Simulation summary

formula; space group; functional; remark; result
Al3 Mg1 Sr2; Cm; r²SCAN; -; "unit cell volume 322.6 Å³; number of atoms in the cell 12"
KHSe3; P-1; r2SCAN+rVV10; -; volume of the conventional unit cell (Z = 2) 265.6 Å³
Ho1 La1 Pd1 Se3; P2_1/m; r²SCAN; -; "conventional cell volume 290.5 Å³; number of atoms in the cell 12"
tetragonal tungstia; P4/ncc; PET-OMAD-S (machine-learned potential); -; "volume of the unit cell 218.6 Å³; number of atoms in the cell 16"
KSbO3; R-3; MACE-MPA-0 (machine-learned potential); -; "cell volume (hexagonal axes) 479.8 Å³; number of atoms in the cell 30; volume per atom 15.99 Å³"
Sn1 V2 W3; Cmmm; PBEsol; -; "volume of the unit cell 184.7 Å³; number of atoms in the cell 12"
Bi1 Pb1; Pm-3m; LAK; -; "volume of the unit cell 69.65 Å³; number of atoms in the cell 2"
Fe1 Mn1 Ni8; P4/m; r²SCAN; -; "unit cell volume 109.5 Å³; number of atoms in the cell 10"
LiAg5Pb2; Pm; PBEsol; -; "unit cell volume 149.9 Å³; number of formula units Z 1"
ZnO (zinc monoxide); -; vdW-DF3-opt2; -; "unit cell volume (4 atoms) 48.00 Å³; volume per atom 12.00 Å³"
Ni6 Pd1; R-3m; PBEsol; -; "unit cell volume (hexagonal axes) 233.5 Å³; number of atoms in the cell 21"
Hf1 O28 Si8 Tc1 Y6; P1; r²SCAN; -; "volume of the conventional unit cell 561.9 Å³; number of atoms in the cell 44"
Rh1 Ru1 Zr6; I4/mmm; PET-OMat-S (machine-learned potential); -; "cell volume (16 atoms) 324.2 Å³; volume per atom 20.26 Å³"
Lu1 Rh3; P6_3/mmc; r²SCAN; -; "unit cell volume 126.5 Å³; number of atoms in the cell 8"
A15 niobium-three-tin; Pm-3n; AM05; -; "volume of the conventional unit cell 146.4 Å³; number of formula units Z 2"
Cr3 Ir1 N1; Pm-3m; r2SCAN+rVV10; doubtful: the cells may be in different spin or electronic states, so their differences needn't come from the stated change; "volume of the unit cell 53.93 Å³; number of atoms in the cell 5"
Ge1 Ir1; P6_3mc; HSE06; -; "unit cell volume (4 atoms) 82.22 Å³; volume per atom 20.56 Å³"
rhombohedral lanthanum aluminium oxide; R-3c; PBEsol; -; "unit cell volume (hexagonal axes) 323.7 Å³; number of formula units Z 6"
K2 Mg1 S4 Zr1; P2/m; r²SCAN; -; "volume of the conventional unit cell 184.6 Å³; number of atoms in the cell 8"
GaAlAsSb; R3m; r2SCAN+rVV10; -; volume of the conventional unit cell (hexagonal axes, 12 atoms) 306.8 Å³
Ag1 Ca1 F3; R3c; r²SCAN; -; unit cell volume (hexagonal axes, Z = 6) 464.7 Å³
Ge1 Ru6 Si2; P-6; AM05; -; "conventional cell volume 121.1 Å³; number of formula units Z 1; volume per atom 13.46 Å³"
Mo3 Nb2 Ti1; Cmm2; PBEsol; -; cell volume V (12 atoms) 193.3 Å³
VW3Se6Te2; P-6m2; r2SCAN+D3(BJ); -; "unit cell volume 259.5 Å³; number of atoms in the cell 12"